Q: What does r²SCAN+SOC give for the neutral V(Al) defect in Al2CuMo5 (P-4m2, tetragonal) (32-atom supercell, referenced to the pure elements) (remark: doubtful: it includes the strain energy of another functional's geometry)?
A: The formation energy is 3.38 eV.

Q: What does r2SCAN meta-GGA give for a neutral Y vacancy (next to 1 Cu and 6 Pd) in Y4Pd3Cu (Pmm2) (32-atom cell, from the pure elements)?
A: The formation energy is 3.20 eV.